First-principles data

Within mBEEF, AgCuSeO4 (I-4) (lattice fixed to that of AgCuSO4) is found to have a density of states N(E) averaged over approximately EF ± 0.2 eV of 0.229 states/eV per atom.
Within r2SCAN-L, tantalum sulfide (Ta5S8) (C2/m) is found to have a density of states N(E) averaged over approximately EF ± 0.4 eV of 0.346 states/eV per atom.
Gd3Ga5O12 garnet was studied in r²SCAN, where its nearest-neighbour bond length d(Ga–O) equals 1.85 angstrom and its nearest-neighbour bond length d(Gd–O) equals 2.37 angstrom.
Hf3SSe2Te3 (P3m1) (+1.6% (0001) biaxial strain) was studied in rev-vdW-DF2, where its atomic volume equals 27 Å3/atom.
The (105) surface of BiZr2O2 (I4/mmm) was studied in r²SCAN, where its E_vac − EF equals 4.1 eV.
Within r2SCAN+rVV10, cubic Mo(110) covered by trigonal Ca(OH)2(0001) (remark: carriers leaked into the film; an idealized interface; this method failed its lab check) is found to have a clamped-ion interfacial 1/C of -2.0 m²/F and a clamped-ion EOT penalty of -0.7 angstrom.
intermetallic Ca11Au4In9 (Cmmm) was studied in r²SCAN, where its product of resistivity and electron mean free path along the least favourable axis equals 54.4 ×10⁻¹⁶ Ω m².
intermetallic ScMg5 (Cmmm) was studied in r²SCAN, where its interband ε2 at 3 eV equals 11 and its interband ε2 at 5 eV equals 1.6.
Pr2Zr2O5S2 (I4/mmm) (at 10 GPa) was studied in TASK, where its net magnetic moment μ equals 0.4 μB per atom.
Within SevenNet-0 (machine-learned potential), titanium palladium germanide (TiPdGe) (P-62m) (+3.6% biaxial strain in (0001), no Poisson relaxation) is found to have a frequency of the lowest Γ-point optical mode (negative values denote imaginary frequencies) of 50.01 1/cm.
Within r²SCAN, CaAlO(BO3) (Ccc2) is found to have an elastic tensor component C44 of 14.0 GPa, an elastic tensor component C55 of 43.0 GPa and an elastic tensor component C66 of 31.1 GPa.
The (110) face of BaSi6ON8 (Imm2) (top layer a half layer of Ba, then N, from the bulk band edges) was studied in r²SCAN, where its conduction band minimum below the vacuum level equals 0.2 eV.
Na4P2Se6 (C2/m) was studied in r2SCAN+rVV10, where its VB1–VB2 splitting equals 0.24 eV.
C on O's site next to Ti on Hf's site in monoclinic HfO2 (P21/c) was studied in HSE, where its metastable (2+/+) defect level above the top of the valence band equals 3.29 eV, its metastable (2+/+) defect level below the bottom of the conduction band equals 2.39 eV, its metastable (+/0) defect level above the top of the valence band equals 3.23 eV, its metastable (+/0) defect level below the bottom of the conduction band equals 2.46 eV, its metastable (0/−) defect level above the top of the valence band equals 3.24 eV and its metastable (0/−) defect level below the bottom of the conduction band equals 2.44 eV.
B-tantalum pentoxide was studied in G0W0+BSE, where its Eb^exc of the direct-exciton ground state equals 0.610 eV, its E_opt (first bright exciton) equals 4.240 eV and its 589 nm refractive index with excitonic contributions included equals 2.346. Experimentally, Ta2O5 (phase not stated) has a refractive index of 2.24 (single crystal, at 514.5 nm).
Sr2LaFe3O9 (P-3m1) (+0.5% biaxial strain in the (0001) plane) was studied in PBEsol+DMFT, where its maximum dynamically screened moment of a d shell in the paramagnetic state equals 3.989 μ_B and its largest instantaneous d-shell magnetic moment equals 4.116 μ_B.